Calculations on RbCd(CO3)F (P-6m2) with DFT-r2SCAN yield a density of 4.50 g/cm³, an energy above competing phases of 43 meV/atom and a cohesive energy of 4.58 eV/atom.

Calculations on cubic mercuric fluoride (at 3 GPa) with TPSS yield a hole mass (harmonic mean over directions) of 2.364 m_e.

Calculations on BiRb (P21/c, #14) with r2SCAN+rVV10 yield a net magnetic moment of 0.00 μB per atom.

With DFT-PBEsol, we obtain for PZT 50/50 (Pmm2, #25) a formation energy of -2.48 eV per atom.

With DFT-r2SCAN, we obtain for In3Ca4Ge4 (C2/m, #12) a share of sunlight that a flat surface absorbs of 46 %, a plasmonic quality −ε1/ε2 at 300 nm of 0.66, a reflectance at 300 nm of 59 %, a transmittance of daylight through a film 10 nm thick of 20 % and a contrast of the reflectance between polarisations at 300 nm of 9 points.

With r2SCAN+rVV10, we obtain for BiF4 (P4/nbm) a calculated band gap of 0.00 eV.

Calculations on WHfSi (F-43m, #216) with DFT-r2SCAN yield a volume of 19.6 Å³ per atom.

Calculations on NbNaS2 (P63/mmc, #194) with DFT-r2SCAN yield a difference 1/ε∞ − 1/ε0 behind the cooling of 0.0149.

With r2SCAN+rVV10, we obtain for V4SeS8I4 (P4/nmm, #129) a density of 3.60 g/cm³, an energy above competing phases of 20 meV/atom and a cohesive energy of 3.85 eV/atom.

Experimentally, BaF2 (Fm-3m) has a cohesive energy of 5.297 eV per atom. Experimentally, BaF2 (cubic, Fm-3m) has a density of 4.893 g/cm³ (298 K). Calculations on hexagonal barium fluoride with DFT-r2SCAN yield a density of 5.77 g/cm³, an energy above competing phases of 95 meV/atom and a cohesive energy of 5.35 eV/atom.

Calculations on AlBP2 (P3m1, #156) with DFT-PBE yield a mean electron effective mass of 0.29 electron masses.

In the lab, unstrained AlSb (F-43m) shows a hole mass of 0.4 m_e (mean value) and a Young's modulus of 83 GPa (polycrystal, 298 K). In the lab, unstrained AlSb (zincblende, F-43m) shows a shear modulus of 31.1 GPa (isotropic polycrystal average). Calculations on aluminum antimonide (+1.5% uniaxial strain along [111]) with DFT-PBEsol yield a hole mass (harmonic mean over directions) of 0.171 m_e, a shear modulus (Hill average) of 29.10 GPa, a Young's modulus (Hill average) of 73.51 GPa, an energy relative to the unstrained cell of 1.888 meV/atom and a uniaxial stress, positive in tension of 1.354 GPa.

As measured, Y2S3 (P21/m) has a cohesive energy of 5.91 eV per atom (heats of formation). As measured, Y2S3 (δ, P21/m) has a density of 3.87 g/cm³. Calculations on yttrium sulfide (Pnma, #62) with DFT-r2SCAN yield a density of 4.20 g/cm³, an energy above competing phases of 17 meV/atom and a cohesive energy of 5.81 eV/atom.

With r2SCAN+rVV10, we obtain for Sn9Si16O30S20 (P-1, #2) a calculated band gap of 1.75 eV.

Experimentally, NiMn2O4 (spinel, Fd-3m) has a saturation moment per atom of 0.25 μB. With r2SCAN+U, we obtain for nickel manganite (Imma, #74) a largest atomic moment of 4.20 μB, a magnetisation of 0.92 T and a lead of parallel spins over the best other order of -66 meV per magnetic atom.

In the lab, ZrS2 (P-3m1) shows a density of 3.82 g/cm³ (hexagonal, 298 K) and a cohesive energy of 5.98 eV per atom (heats of formation). With r2SCAN+rVV10, we obtain for 1T-zirconium disulfide a density of 3.76 g/cm³, an energy above competing phases of -55 meV/atom and a cohesive energy of 5.84 eV/atom.

Calculations on GaRhO3 (P63/mmc) (temperature: 300, grain: 20) with DFT-r2SCAN yield a lattice thermal conductivity in its best direction at 300 K by the Boltzmann equation in r2SCAN of 81.45 W/(m K), a lattice thermal conductivity in its worst direction at 300 K by the Boltzmann equation in r2SCAN of 32.43 W/(m K), a ratio of the best direction's lattice thermal conductivity to the worst's at 300 K by the Boltzmann equation in r2SCAN of 2.51, a mean lattice thermal conductivity with one isotope of each element at 300 K by the Boltzmann equation in r2SCAN of 66.66 W/(m K), a mean width of the phonons, as a share of their frequency, at 300 K by the Boltzmann equation in r2SCAN of 0.5 % and a share of the lattice thermal conductivity that is tunnelling between modes at 300 K by the Boltzmann equation in r2SCAN of 0.0 %.

With DFT-PBEsol, we obtain for Al2ScN3 (P3m1, #156) (+3% uniaxial strain along [0001]) a bulk modulus of 162 GPa.

With r2SCAN+rVV10, we obtain for YKI3 (P63/m, #176) a density of 4.21 g/cm³, an energy above competing phases of 75 meV/atom, a cohesive energy of 3.42 eV/atom and a states at Fermi level of 0.50 per eV per atom.

Calculations on a 2D sheet of antimonselite (antimony selenide) (1 layer) with PET-OMat-S+D3(BJ) (machine-learned potential) yield a cleavage energy of 0.53 J/m².

With strained cells' stresses (r2SCAN+rVV10), we obtain for BeICl (P42/nmc) (temperature: 300, bands: hse06, carriers: holes, doping: 19) a longitudinal modulus, as AMSET was given it of 27 GPa.

With Slack's formula on r2SCAN+rVV10's elastic constants, we obtain for Cu2BaO3 (Cmmm, #65) a lattice thermal conductivity at 300 K by Slack's formula of 6.0 W/(m K).

With MS2, we obtain for Sc4RuZnGa2 (R-3m) (-2.25% uniaxial strain along [0001]) a calculated band gap of 0.00 eV.

Calculations on Cu2YKO4 (P4/mmm, #123) with DFT-r2SCAN yield a formation energy of -1.89 eV per atom.

With PET-OMat-S (machine-learned potential), we obtain for O3-type sodium chromium disulfide(11-20) (7.1 Å film) a surface energy of 0.72 J/m².

With DFT-PBEsol, we obtain for Cu2O (Pn-3m) (+0.5% uniaxial strain along [001]) a lowest optical phonon at the zone centre (negative if imaginary) of 64.51 cm⁻¹.

With DFT-r2SCAN, we obtain for AlGaIn2P4 (I-4, #82) (remark: without LO-TO splitting) a highest zone-center phonon frequency of 431 cm⁻¹.

With EAM (force field), we obtain for TiMo2 (I4/mmm) a bulk modulus of 201 GPa.

With LDA (VWN), we obtain for wurtzite beryllium sulfide a mean electron effective mass of 0.41 electron masses.

Calculations on AlB2-type yttrium diboride with DFT-PBEsol (remark: without LO-TO splitting) yield a highest zone-center phonon frequency of 624 cm⁻¹.

Calculations on Al5Ga2Mg2Sc (Cmmm, #65) with r2SCAN, from the optical spectrum yield a plasma energy of the free electrons of 5.98 eV.

Calculations on AlGdLi2S4 (I-42m, #121) with DFT-r2SCAN yield a density of 3.59 g/cm³ and a cohesive energy of 4.50 eV/atom.